Within LDA (VWN), SnCo3PtS2 (space group R-3m) (remark: another spin order may be lower) is found to have a net moment of 2.4 μB/formula unit. Within rev-vdW-DF2, In3NbS2 (space group P-6m2) is found to have a net magnetic moment of 0.00 μB per formula unit. Within DFT (PBEsol), Fe2IrAl (space group P4/mmm) (remark: another spin order may be lower) is found to have a total spin moment of 3.98 μB/formula unit. BSe (space group P-3m1) was studied in HSE06+D3, where its net moment per formula unit equals 0.00 μB. CoLi2Te2 (space group Pmma) was studied in r2SCAN meta-GGA, where its magnetic moment equals 0.00 μB per formula unit. UPSe (space group P4/nmm) was studied in DFT-LDA, where its magnetic moment per formula unit equals 1.91 μB. Mo2ScO6 (space group P21/c) was studied in r2SCAN meta-GGA, where its total magnetic moment equals 0.56 μB/formula unit. Within r2SCAN meta-GGA, Sc5Ge2Te2 (space group Cmce) is found to have a total magnetic moment of 2.08 μB/formula unit. IrLiF6 (space group R-3m) was studied in DFT (PBEsol) (remark: another spin order may be lower), where its total magnetic moment equals 2.0 μB per formula unit. La2SiAs (space group Cmcm) was studied in r²SCAN+rVV10, where its magnetic moment per formula unit equals 0.00 μB. Cs3KS4 (space group Immm) was studied in r²SCAN+rVV10, where its magnetic moment equals 0.00 μB/formula unit. BiMg4SrBaAs3 (space group C2/m) was studied in r2SCAN meta-GGA, where its magnetic moment per formula unit equals 0.00 μB. CaB2O4 (space group P63) was studied in r2SCAN meta-GGA, where its net magnetic moment equals 0.00 μB/formula unit. Within r2SCAN meta-GGA, Pt3CaGe2 (space group P6/mmm) is found to have a net moment of 0.00 μB per formula unit. Within r2SCAN meta-GGA, Ru3Sr5 (space group P321) (remark: the magnetic order is undecided) is found to have a magnetic moment per formula unit of 0.2 μB. Within r2SCAN meta-GGA, FeB-type ZrGe is found to have a net moment of 0.00 μB/formula unit. MnRbF5 (space group P4/mmm) was studied in r²SCAN+U, where its total magnetic moment per formula unit equals 0.00 μB. Within r2SCAN meta-GGA, TiSc2Li3S6 (space group C2/m) is found to have a magnetic moment of 0.00 μB/formula unit. Within rev-vdW-DF2, AlIBr4 (space group C2/c) is found to have a magnetic moment of 0.00 μB/formula unit. UZnCaO5 (space group Pca21) was studied in r2SCAN meta-GGA, where its net magnetic moment equals 0.00 μB per formula unit. Within r2SCAN meta-GGA, Prussian blue analogue CsMnCrC6N6 is found to have a net moment per formula unit of 2.00 μB. Within r2SCAN meta-GGA, YOs2C2 (space group P-3m1) is found to have a net magnetic moment of 0.00 μB/formula unit. Ti4B2N (space group C2/m) was studied in DFT (PBEsol), where its net moment equals 0.00 μB per formula unit. MgNd2TiO6 (space group P21/c) was studied in HISS (remark: other calculations of this phase find no net moment), where its magnetic moment equals 6.0 μB per formula unit. Within DFT (PBEsol), Pd3Fe (space group I4/mmm) is found to have a magnetic moment of 4.01 μB/formula unit. Within r2SCAN meta-GGA, CoCaLiF6 (space group Cc) (remark: another spin order may be lower) is found to have a total magnetic moment per formula unit of 4.00 μB. Within r2SCAN meta-GGA, cubic BN is found to have a magnetic moment of 0.00 μB/formula unit. Within r²SCAN+U+rVV10, MnTlBr2F (space group P4/mmm) is found to have a total spin moment of 0.00 μB per formula unit. Within r2SCAN meta-GGA, PtMg2O4 (space group Cmmm) is found to have a magnetic moment per formula unit of 0.00 μB. VMoS2Se2 (space group P3m1) was studied in DFT-LDA, where its total magnetic moment equals 0.18 μB per formula unit. Within r²SCAN+rVV10, TaSn2CoS8 (space group P1) is found to have a total magnetic moment per formula unit of 0.00 μB. Np3Ge5Si2 (space group Cmmm) was studied in r2SCAN meta-GGA, where its net magnetic moment equals 0.00 μB/formula unit.